1. tetragonal ScNi$_{2}$Si$_{2}$ [I4/mmm, tetragonal]: the RPA on formation and cohesion (on r2SCAN's orbitals) compound formation energy from RPA total energies -0.70 eV atom⁻¹, E$_{coh}$ (RPA) 4.97 eV atom⁻¹